First-principles data

[r²SCAN] rhombohedral sodium lutetium sulfide (#166): cell length a = 3.885 angstrom, lattice constant c = 19.82 angstrom, density ρ = 5.038 g/cm^3, avg. NN distance rNN = 2.739 angstrom, mean Na–neighbor distance (6 nearest neighbors) = 2.889 angstrom; vs experiment: a = 3.885, c = 19.87 Å (α-NaFeO2 type, X-ray diffraction)
[r²SCAN] tetragonal ordered Li3Mg0.2Cd0.8 (#123): mean atoms-in-molecules (AIM) charge on Li = 0.84 e, mean atoms-in-molecules (AIM) charge on Mg = -2.24 e, mean atoms-in-molecules (AIM) charge on Cd = -2.52 e
[r2SCAN+rVV10] monoclinic ScTaS4 (#12): mean Bader atomic volume of scandium = 9.8 Å³, mean Bader atomic volume of tantalum = 11.8 Å³, mean Bader atomic volume of sulfur = 26.4 Å³
[r²SCAN] La2Rh3AgGe4 (P-4m2): closest Rh–Ge contact distance = 2.45 angstrom, closest Ag–Ge contact distance = 2.59 angstrom, closest La–Ge contact distance = 3.27 angstrom
[r2SCAN+rVV10] La5Sn2OSe (P4/mmm): interband part of Im ε(ω) at a photon energy of 0.5 eV = 34, interband part of Im ε(ω) at a photon energy of 0.75 eV = 22, interband part of Im ε(ω) at a photon energy of 1 eV = 17, interband part of Im ε(ω) at a photon energy of 1.25 eV = 15, interband part of Im ε(ω) at a photon energy of 1.5 eV = 13, interband part of Im ε(ω) at a photon energy of 2 eV = 11
[r2SCAN+rVV10] TbAs (100)/cubic BN (100) stack (remark: this method failed a lab check: work of separation): work per unit area to separate the interface into two free surfaces = 1.11 J/m2
[r²SCAN] NbCoNi (Cmcm): largest local spin moment inside an integration sphere = 1.55 μB
[HSE] rhombohedral ordered Rb0.625K0.375H (#166): computed smallest direct gap = 3.98 eV, computed electronic band gap Eg with SOC included = 3.97 eV